Computed values

Compound & Space group & Functional & Result \\
\hline
MnTl2KBr6 & P-1 & r2SCAN+U+rVV10 shifted to the HSE06 gap & computed onset–gap separation (E_onset − E_gap) 0.16 eV; threshold energy for direct absorption of 10 per micrometer 1.39 eV; direct absorption coefficient at 589 nm 6.8 per μm; ideal PCE at 0.5 μm absorber thickness (direct transitions only) 25.8 % \\
ScCaSr2Se4 & P2/m & r2SCAN+rVV10 & V_zz(Ca) 0.52 ×10²¹ V/m²; quadrupole asymmetry parameter for calcium 0.30; magnitude of e²qQ/h at the Ca site 0.511 MHz; maximum calcium nuclear quadrupole resonance (NQR) frequency 0.108 MHz; V_zz(Sc) -0.21 ×10²¹ V/m²; quadrupole asymmetry parameter for scandium 0.79 \\